Calculated properties

formula; space group; case; theory; net spin moment [Bohr magnetons per atom]
monoclinic CuNi; #12; (001)-oriented surface, 3.8 Å film; PBEsol; 0.13
trigonal ZrSrTeO6; #149; -; r2SCAN; 0.00
rhombohedral Rh3Fe2LiO8; #166; -; r²SCAN+U; 0.00
hexagonal PuSi2; #191; -; r2SCAN; 0.00
monoclinic Al2Fe3Si3O12; #9; -; r²SCAN+U; 0.00
rhombohedral Ni; #166; (10-11)-oriented surface, 10.5 Å film; BEEF-vdW; 0.65
orthorhombic CoYC; #63; -; r2SCAN; 0.40
tetragonal Pd5V; #129; -; r2SCAN; 0.00